First-principles data

Formula; Space group; System; Functional; Remark; Result
Pb2Ti3O8; C2/m; -; r²SCAN; without LO-TO splitting; ω_max(Γ) 681 1/cm
CaBi2O6; P42/mnm; -; r2SCAN + SOC; The undoped crystal's own electrons and holes change the coefficient by 10 μV/K or more up to 10¹⁹ per cm³ at 300 K, up to 10²⁰ at 600 K and up to 10²¹ at 900 K, and the second set's often at heavier doping and lower temperature too. Those values, of which some even have their sign reversed, hang on the gap, and on giving electrons and holes the same relaxation time. r2SCAN usually makes a gap too narrow. HSE06 gives these bands a gap of 0.99 eV; "S_undoped(300 K) with DOS scattering -232 μV/K; S_undoped(600 K) with DOS scattering -147 μV/K; S_undoped(900 K) with DOS scattering -118 μV/K"
CuAgZn2; P4/mmm; -; the RPA on formation and cohesion (on r2SCAN's orbitals); -; "compound formation energy from RPA total energies -0.10 eV per atom; E_coh (RPA) 2.15 eV per atom"
LaY3O6; C2; n-type conduction; HSE06 + SOC; -; "Seebeck coefficient S at T = 600 K and doping concentration 1e+18 cm⁻³ -511 μV/K; Seebeck coefficient S at T = 600 K and doping concentration 1e+19 cm⁻³ -315 μV/K; Seebeck coefficient S at T = 600 K and doping concentration 1e+20 cm⁻³ -138 μV/K; Seebeck coefficient S at T = 600 K and doping concentration 1e+21 cm⁻³ -15 μV/K"
ErP3O9; Cc; -; HSE; 4f levels left out; calculated smallest valence-to-conduction band separation at the same k-point 7.70 eV
CaLaAgTe3; P21/m; Zr on La's site; r2SCAN+rVV10 with HSE06 band edges; -; "number of singly occupied orbitals in the +1 charge state 0.00; number of singly occupied orbitals in the 0 charge state 1"
In0.4375Ga0.5625As0.875P0.125/InP on InP(110); -; -; HSE06 + SOC; -; "band offset CBM(InP) − CBM(In0.4375Ga0.5625As0.875P0.125) 0.283 eV; band offset VBM(In0.4375Ga0.5625As0.875P0.125) − VBM(InP) 0.430 eV; calculated bandgap of In0.4375Ga0.5625As0.875P0.125 0.671 eV; calculated bandgap of InP 1.384 eV"
ordered Mg0.5Zn0.5Te0.5Se0.5; R3m; v_Mg defect; r2SCAN+rVV10 with HSE06 band edges; further charges may be stable; PL FWHM (300 K, electron capture, initial charge -1) 0.37 eV